Ba2In2O4(O2) (space group Amm2) by r2SCAN meta-GGA => net moment 0.0 μB/atom
Cs2MgMnH6 (space group No. 164) by r2SCAN meta-GGA => nearest neighbours (Mn–H) 1.71 Å, nearest neighbours (Mg–H) 1.99 Å, nearest neighbours (Cs–H) 3.14 Å